The (001) facet of AlGdO₃ perovskite (Pnma, No. 62) (terminated by 2 O over O) was studied in DFT (r2SCAN), where its height of occupied surface states above the valence-band maximum (VBM) equals 0.45 eV, its depth of empty surface states below the conduction band minimum equals 0.47 eV and its azimuthally averaged tensile surface stress equals 3.5 N/m.

The (101) facet of barium copper sulfide (BaCu₂S₂) (I4/mmm, No. 139) (terminated by S over Cu) was studied in DFT (r2SCAN), where its height of occupied surface states above the valence-band maximum (VBM) equals 0.26 eV and its azimuthally averaged tensile surface stress equals -0.3 N/m.

Within DFT (r2SCAN), the (001) facet of barium lanthanum copper sulfide (BaLaCuS₃) (Pnma, No. 62) (terminated by Ba over S) is found to have a height of occupied surface states above the valence-band maximum (VBM) of 0.16 eV and an azimuthally averaged tensile surface stress of 0.4 N/m.

The (210) facet of cubic perovskite F₃KMn (terminated by half a layer of KF over MnF₂) was studied in r2SCAN+U, where its height of occupied surface states above the valence-band maximum (VBM) equals 0.25 eV, its depth of empty surface states below the conduction band minimum equals 0.98 eV and its azimuthally averaged tensile surface stress equals 0.4 N/m.

Within r2SCAN+U, the (110) facet of magnesiochromite (Cr₂MgO₄) (terminated by half a layer of O over half a layer of Cr, half a layer of O and MgCrO₂) is found to have a height of occupied surface states above the valence-band maximum (VBM) of 0.51 eV, a depth of empty surface states below the conduction band minimum of 1.05 eV and an azimuthally averaged tensile surface stress of -0.6 N/m.

The (001) facet of ordered Sr₀.₈Ca₀.₂O (I4/m, No. 87) (terminated by Sr₄CaO₅ over Sr₄CaO₅) was studied in DFT (r2SCAN), where its height of occupied surface states above the valence-band maximum (VBM) equals 0.21 eV, its depth of empty surface states below the conduction band minimum equals 0.60 eV and its azimuthally averaged tensile surface stress equals 1.7 N/m.

Within DFT (r2SCAN), the (120) facet of AlNOZn (Pca2₁, No. 29) (terminated by Zn0.5O0.5 (out of AlNOZn) over Zn0.5AlO0.5N (out of AlNOZn) and AlNOZn) is found to have a height of occupied surface states above the valence-band maximum (VBM) of 0.34 eV and an azimuthally averaged tensile surface stress of -0.8 N/m.

Within DFT (r2SCAN), the (001) facet of C₆Cs₂KN₆Rh (P2₁/c, No. 14) (terminated by N over half a layer of Cs and C) is found to have a height of occupied surface states above the valence-band maximum (VBM) of 0.21 eV and an azimuthally averaged tensile surface stress of 0.0 N/m.

Within DFT (r2SCAN), the (10-11) facet of rhombohedral FHoO (terminated by F over Ho) (remark: 4f levels left out) is found to have a height of occupied surface states above the valence-band maximum (VBM) of 0.22 eV and an azimuthally averaged tensile surface stress of 1.5 N/m.

Within DFT (r2SCAN), the (001) facet of O₃Te (Pnna, No. 52) (terminated by half a layer of O over Te) is found to have a height of occupied surface states above the valence-band maximum (VBM) of 0.60 eV and an azimuthally averaged tensile surface stress of -0.5 N/m.

The (110) facet of MgP₂Si (Pna2₁, No. 33) (terminated by MgP over Mg) was studied in DFT (r2SCAN), where its height of occupied surface states above the valence-band maximum (VBM) equals 0.81 eV, its depth of empty surface states below the conduction band minimum equals 0.52 eV and its azimuthally averaged tensile surface stress equals 0.4 N/m.

Within DFT (r2SCAN), the (11-1) facet of B₂Mg₃O₈Pd (C2/m, No. 12) (terminated by O over 2 O) is found to have a height of occupied surface states above the valence-band maximum (VBM) of 0.58 eV, a depth of empty surface states below the conduction band minimum of 0.64 eV and an azimuthally averaged tensile surface stress of 0.4 N/m.

Within r2SCAN+U+rVV10, the (112) surface of Rb3Mn2Cl7 (I4/mmm) (ending in half a plane of Cl over Cl, Rb, half a plane of Cl and Mn) is found to have a height of occupied surface states above the valence-band maximum (VBM) of 0.45 eV and an azimuthally averaged tensile surface stress of 0.2 N/m.

Within DFT (r2SCAN), the (101) facet of silver zinc aluminum selenide (AgZn₂AlSe₄) (I-42m, No. 121) (terminated by half a layer of Ag over Se) is found to have a height of occupied surface states above the valence-band maximum (VBM) of 0.11 eV and an azimuthally averaged tensile surface stress of -0.1 N/m.

The (110) facet of grossite Al₄CaO₇ (terminated by O over Al) was studied in DFT (r2SCAN), where its height of occupied surface states above the valence-band maximum (VBM) equals 0.68 eV, its depth of empty surface states below the conduction band minimum equals 0.58 eV and its azimuthally averaged tensile surface stress equals -0.2 N/m.